{"compound": "Sc2(BO3)F3", "space_group": "R32", "method": "HSE06", "net magnetic moment [μB/formula unit]": 0.00}
{"compound": "Ti4AlSe4S4", "space_group": "F-43m, #216", "method": "r2SCAN", "net magnetic moment [μB/formula unit]": 0.00}